Computed values

InMgSi in P21/m
functional: r²SCAN
interband ε2 at 0.5 eV: 34
interband ε2 at 0.75 eV: 38
interband ε2 at 1 eV: 39
interband ε2 at 1.25 eV: 26
interband ε2 at 1.5 eV: 21
interband ε2 at 2 eV: 21

Mg2Pd4In3 in P-3m1
functional: r²SCAN
interband ε2 at 0.5 eV: 38
interband ε2 at 0.75 eV: 14
interband ε2 at 1 eV: 7.0
interband ε2 at 1.25 eV: 4.9
interband ε2 at 1.5 eV: 3.0
interband ε2 at 2 eV: 5.0

YLa2S3 in P-3m1
functional: r²SCAN
interband ε2 at 3 eV: 1.7
interband ε2 at 5 eV: 3.5

DyPdTl in P-62m
functional: r²SCAN
interband ε2 at 3 eV: 17
interband ε2 at 5 eV: 6.4

GaPtPdSc in F-43m
functional: r²SCAN
interband ε2 at 0.5 eV: 48
interband ε2 at 0.75 eV: 61
interband ε2 at 1 eV: 20
interband ε2 at 1.25 eV: 15
interband ε2 at 1.5 eV: 14
interband ε2 at 2 eV: 8.1

V2Hf in I4/mmm
functional: r²SCAN
interband ε2 at 3 eV: 16
interband ε2 at 5 eV: 9.8

zirconium thallium carbide MAX phase
functional: r²SCAN
interband ε2 at 3 eV: 11
interband ε2 at 5 eV: 9.9

Sc4AsS3 in Cmmm
functional: r²SCAN
interband ε2 at 3 eV: 4.0
interband ε2 at 5 eV: 6.6

Ru3Nb2Zr in P4/mmm
functional: r²SCAN
interband ε2 at 0.5 eV: 81
interband ε2 at 0.75 eV: 41
interband ε2 at 1 eV: 28
interband ε2 at 1.25 eV: 21
interband ε2 at 1.5 eV: 19
interband ε2 at 2 eV: 24

SnAl4Au3Y2 in P-4m2
functional: r²SCAN
interband ε2 at 0.5 eV: 55
interband ε2 at 0.75 eV: 37
interband ε2 at 1 eV: 25
interband ε2 at 1.25 eV: 21
interband ε2 at 1.5 eV: 18
interband ε2 at 2 eV: 21

Ta4GeC2 in Cmcm
functional: r²SCAN
interband ε2 at 0.5 eV: 79
interband ε2 at 0.75 eV: 64
interband ε2 at 1 eV: 45
interband ε2 at 1.25 eV: 35
interband ε2 at 1.5 eV: 27
interband ε2 at 2 eV: 25

RhMg6Sb2 in P-62m
functional: r²SCAN
interband ε2 at 3 eV: 11
interband ε2 at 5 eV: 7.4

Ir2Pt in I4/mmm
functional: r²SCAN
interband ε2 at 3 eV: 16
interband ε2 at 5 eV: 5.9

Hf3ZrNi2 in Cmcm
functional: r²SCAN
interband ε2 at 3 eV: 12
interband ε2 at 5 eV: 6.5

Pd4YGe12 in Im-3
functional: r²SCAN
interband ε2 at 3 eV: 18
interband ε2 at 5 eV: 6.6

AlPt4La2Si3 in P-4m2
functional: r²SCAN
interband ε2 at 0.5 eV: 66
interband ε2 at 0.75 eV: 45
interband ε2 at 1 eV: 32
interband ε2 at 1.25 eV: 21
interband ε2 at 1.5 eV: 15
interband ε2 at 2 eV: 10

Sc2YO4 in Cmcm
functional: r²SCAN
interband ε2 at 3 eV: 0.45
interband ε2 at 5 eV: 0.06

InIr2NiB in P4/mmm
functional: r²SCAN
interband ε2 at 3 eV: 11
interband ε2 at 5 eV: 8.1

YPd4Ge2 in P42/mnm
functional: r²SCAN
interband ε2 at 3 eV: 8.3
interband ε2 at 5 eV: 6.1

Ga2PtRhLa in P4/nmm
functional: r²SCAN
interband ε2 at 3 eV: 10
interband ε2 at 5 eV: 6.7

Nb2Rh2Pd in C2/m
functional: r²SCAN
interband ε2 at 0.5 eV: 101
interband ε2 at 0.75 eV: 81
interband ε2 at 1 eV: 54
interband ε2 at 1.25 eV: 45
interband ε2 at 1.5 eV: 37
interband ε2 at 2 eV: 32

Cu2Y5Sb in I4/mcm
functional: r²SCAN
interband ε2 at 3 eV: 7.2
interband ε2 at 5 eV: 6.7

Al8Mn4Eu in I4/mmm
functional: r²SCAN
interband ε2 at 3 eV: 16
interband ε2 at 5 eV: 10

Ga4PdRu3 in Pmmm
functional: r²SCAN
interband ε2 at 0.5 eV: 37
interband ε2 at 0.75 eV: 32
interband ε2 at 1 eV: 18
interband ε2 at 1.25 eV: 13
interband ε2 at 1.5 eV: 12
interband ε2 at 2 eV: 15